First-principles data

We ran DFT (r2SCAN) on Sn2CuSb3 (Cc) and found that its cell volume is 761.5 Å³, its number of atoms in the cell is 24 and its volume per atom is 31.73 Å³.
We ran DFT-PBE on Mn2H (P-3m1) and found that its unit cell volume is 23.19 Å³ and its number of atoms in the cell is 3.
When TcLi47O23N (Pm) is calculated with DFT (r2SCAN), the unit cell volume is 565.9 Å³ and the number of formula units Z is 1.
When Zr3Au4Pb2 (P-62m) is calculated with DFT-PBEsol, the unit cell volume (9 atoms) is 179.8 Å³.
We ran DFT (r2SCAN) on Nb3Sb (Pm-3n) and found that its volume of the conventional unit cell is 147.3 Å³ and its number of formula units Z is 2.
We ran MACE-MPA-0 (machine-learned potential) on ordered Mg0.4Zn0.6O (I4/mmm) and found that its unit-cell volume is 200.0 Å³ and its number of atoms in the cell is 20.
We ran DFT-PBEsol on Ti3Na2O7 (P21/m) and found that its unit cell volume (24 atoms) is 288.2 Å³.
We ran DFT (r2SCAN) on BaYCuS3 (Cmcm) and found that its conventional cell volume (Z = 4) is 555.8 Å³.
We ran DFT-PBEsol on Bi2Sr2O2S3 (C2/m) and found that its volume of the unit cell is 398.7 Å³ and its number of formula units Z is 2.
We ran DFT-PBE on ordered RbBr0.5I0.5 (P4/mmm) and found that its volume of the conventional unit cell (4 atoms) is 164.4 Å³ and its volume per atom is 41.10 Å³.
When VTe2 (P-3m1) is calculated with r2SCAN+D4, the cell volume V (3 atoms) is 78.51 Å³.
When NaMg2NiH5 (I4/mcm) is calculated with DFT (r2SCAN), the volume of the conventional unit cell is 338.0 Å³ and the number of formula units Z is 4.
When Li3(N3)Cl2 (C2/m) is calculated with DFT (r2SCAN), the unit cell volume (16 atoms) is 225.3 Å³.
When CaSrPb2Se4 (P2/m) is calculated with DFT (r2SCAN), the cell volume V (8 atoms) is 234.1 Å³.
We ran EAM (force field) on Pd4Ni2Co6Fe3 (Cm) and found that its volume of the conventional unit cell (30 atoms) is 370.8 Å³ and its volume per atom is 12.36 Å³.
When Ni2Ba3O6 (I4/mmm) is calculated with DFT (r2SCAN), the unit cell volume is 328.5 Å³ and the number of atoms in the cell is 22.
We ran HSE06+D3(BJ) on Ga4TeSe2S (Pm) and found that its cell volume (8 atoms) is 195.2 Å³.
When BePd44Fe14B (Pm) is calculated with DFT (r2SCAN), the cell volume V is 858.0 Å³ and the number of atoms in the cell is 60.
We ran rev-vdW-DF2 on VS2N3Cl2 (P-1) and found that its conventional cell volume (16 atoms) is 290.5 Å³ and its volume per atom is 18.16 Å³.
We ran B3PW91 on SnHgCuAgS4 (I-4) and found that its volume of the conventional unit cell is 371.2 Å³ and its number of atoms in the cell is 16.
We ran DFT-PBEsol on GaAg3Sr (I4mm) and found that its unit cell volume is 219.8 Å³ and its number of atoms in the cell is 10.
When YAcCs2Te4 (Imm2) is calculated with MACE-MPA-0 (machine-learned potential), the cell volume V is 1392 Å³ and the number of atoms in the cell is 32.
When Cu6Ni3CoPt2 (Cm) is calculated with MACE-MPA-0 (machine-learned potential), the unit cell volume is 297.8 Å³, the number of formula units Z is 2 and the volume per atom is 12.41 Å³.
When thortveitite-type In2Si2O7 is calculated with PBEsol+D3(BJ), the unit cell volume (Z = 2) is 263.3 Å³.
We ran hybrid DFT (HSE06) on B-type Sc2O3 and found that its volume of the conventional unit cell (30 atoms) is 331.0 Å³ and its volume per atom is 11.03 Å³.
We ran r2SCAN+rVV10 on BiRb2Cs (Fm-3m) and found that its volume of the unit cell is 720.2 Å³ and its number of formula units Z is 4.
We ran DFT-PBEsol on In2GaFe3 (P4/mmm) and found that its unit-cell volume is 86.48 Å³, its number of formula units Z is 1 and its volume per atom is 14.41 Å³.
We ran DFT (r2SCAN) on CaTlI3 (Cmcm) and found that its unit cell volume (20 atoms) is 807.6 Å³ and its volume per atom is 40.38 Å³.
When Zr2MgSe4 (P2/m) is calculated with DFT (r2SCAN), the unit cell volume is 160.4 Å³, the number of formula units Z is 1 and the volume per atom is 22.91 Å³.
When orthorhombic Ru2Si3 is calculated with DFT-PBEsol, the unit cell volume (40 atoms) is 544.0 Å³ and the volume per atom is 13.60 Å³.
We ran PET-OMat-S (machine-learned potential) on GaAl3P2Sb2 (P-4m2) and found that its unit cell volume (8 atoms) is 200.7 Å³ and its volume per atom is 25.09 Å³.
We ran DFT (r2SCAN) on L12 AuAg3 (Pm-3m) and found that its cell volume is 69.29 Å³ and its number of formula units Z is 1.